PBE0 predicts that Mg₂SiS₄ [P-3m1, #164] (ε_[11-20] = -2%, uniaxial) has a calculated bandgap energy of 4.1 eV.